According to DFT (PBEsol), half-Heusler LiMgSb has a unit-cell volume (12 atoms) of 287.6 Å³.

At the DFT (PBEsol) level, FeCuAlGe [F-43m, No. 216] shows a cell volume of 197.1 Å³, a number of atoms in the cell of 16 and a volume per atom of 12.32 Å³.

At the optB88-vdW level, Nb5Ga3 [I4/mcm] shows a unit cell volume (32 atoms) of 543.4 Å³ and a volume per atom of 16.98 Å³.

According to DFT (PBEsol), FeBiO3 [Pm-3m] (remark: not the ground state) has a unit-cell volume (5 atoms) of 58.04 Å³.

At the EAM (force field) level, γ-TiCu [P4/nmm] shows a unit cell volume (Z = 2) of 59.39 Å³.

According to r2SCAN+D3(BJ), Zr3MoPt2Si3 [Amm2, No. 38] has a unit cell volume (18 atoms) of 292.9 Å³.

According to rigid-ion Morse (force field), Sr2SiO4 [I4/mmm] has a unit cell volume of 174.8 Å³, a number of formula units Z of 2 and a volume per atom of 12.49 Å³.

According to rVV10, Nb2WS6 [C2/m, No. 12] has a unit cell volume (Z = 2) of 358.0 Å³.

At the r2SCAN meta-GGA level, LaLuAsBi [R3m, No. 160] shows a unit cell volume (hexagonal axes, Z = 3) of 354.4 Å³.

At the MACE-MPA-0 (machine-learned potential) level, Y4AlSe2 [Cmcm, No. 63] shows a cell volume V (28 atoms) of 740.3 Å³.

At the MACE-MPA-0 (machine-learned potential) level, Pd8AuSn2 [Immm, No. 71] shows a unit cell volume (22 atoms) of 376.9 Å³.

According to DFT (PBE), CaI2 [P-3m1, No. 164] has a conventional cell volume (3 atoms) of 140.6 Å³ and a volume per atom of 46.88 Å³.

At the r2SCAN+rVV10 level, C12H22Co5O14 [P-1, No. 2] shows a unit-cell volume of 466.9 Å³ and a number of formula units Z of 1.

At the r2SCAN meta-GGA level, ThCuAsSe [P-3m1, No. 164] shows a unit cell volume of 201.6 Å³, a number of formula units Z of 2 and a volume per atom of 25.20 Å³.

At the SevenNet-0 (machine-learned potential) level, AlB2-type CrB2 [P6/mmm, No. 191] shows a unit cell volume (Z = 1) of 23.00 Å³.

At the DFT (PBEsol) level, Ta2WMo2 [I4mm, No. 107] shows a unit cell volume of 161.5 Å³, a number of formula units Z of 2 and a volume per atom of 16.15 Å³.